First-principles data

[PBEsol] Zr3SiC (Pm-3m, cubic): unit cell volume = 86.98 Å³, number of formula units Z = 1
[r2SCAN] infinite-layer CaCuO2: unit cell volume (Z = 1) = 46.49 Å³
[r2SCAN+U] YScV2O8 (I-4m2, tetragonal): unit cell volume (24 atoms) = 300.5 Å³
[r2SCAN] half-Heusler ScNiBi (F-43m, cubic): unit cell volume (Z = 4) = 239.5 Å³
[PBEsol] Cd2HgTe3 (Pm, monoclinic): unit cell volume = 413.9 Å³, number of atoms in the cell = 12
[PET-MAD-S 1.6 (machine-learned potential)] HfZrO4 (Cmmm, orthorhombic): unit cell volume (12 atoms) = 152.4 Å³, volume per atom = 12.70 Å³
[r2SCAN+U] Li2FeGaO4 (P2/m, monoclinic): unit cell volume (8 atoms) = 71.84 Å³
[LDA] PdPtAu2 (P-6m2, hexagonal): unit cell volume (4 atoms) = 62.39 Å³
[r2SCAN] PbCrTcO6 (P312, trigonal): unit cell volume (9 atoms) = 117.6 Å³, volume per atom = 13.07 Å³
[HSEsol] LiBaInP2 (I-4m2, tetragonal): unit cell volume (10 atoms) = 225.0 Å³
[r2SCAN] GdThBi2 (R-3m): unit cell volume (hexagonal axes) = 399.7 Å³, number of formula units Z = 3
[MACE-MPA-0 (machine-learned potential)] Ni2PI (R-3m, rhombohedral) (remark: doubtful: it relaxed to a cell whose proportions differ from the given one's by over 8%): unit cell volume (hexagonal axes, Z = 3) = 219.2 Å³